Computed values

[r²SCAN+U] Sr2FeSnO6 (space group #225): energy above the ground-state hull = 61 meV per atom, total DOS at the Fermi energy = 0.15 per eV per atom, γ_bare = 3.5 mJ/(mol K²), calculated density = 5.95 g/cm^3, formation enthalpy with spin-orbit coupling = -2.341 eV per atom
[PBEsol+DMFT] NbGa (space group Cmcm): Sommerfeld constant = 1.288 mJ/(mol K²)
[PBEsol+DMFT] VWRu, (100) film, about 8 Å thick: Sommerfeld constant = 9.624 mJ/(mol K²)
[r2SCAN] solid Pd5In3: volume change relative to the constituent elements = -12.82 %, formation enthalpy ΔH_f = -454.24 kJ/mol, energy relative to competing phases = -10.24 kJ/mol, tensile modulus = 100.500 GPa, bulk modulus B = 142.9 GPa, rigidity modulus = 36.3 GPa
[r²SCAN+rVV10, harmonic, at constant volume] Tb5ZnTe4 (space group #87): harmonic heat capacity at 298 K by r2SCAN = 243 J/(mol K)
[r2SCAN] ScTi5Ru6 (space group #71): energy above the ground-state hull = 4 meV per atom, atomization energy per atom = 6.24 eV per atom, total DOS at the Fermi energy = 0.23 per eV per atom, γ_bare = 6.6 mJ/(mol K²), calculated density = 8.38 g/cm^3
[r2SCAN] MnTi4Se8 (space group #166): energy above the ground-state hull = 33 meV per atom, atomization energy per atom = 4.49 eV per atom, total DOS at the Fermi energy = 0.46 per eV per atom, γ_bare = 14.2 mJ/(mol K²), calculated density = 5.09 g/cm^3
[PBEsol+DMFT] TiSiSb (space group #129): Sommerfeld constant = 3.603 mJ/(mol K²)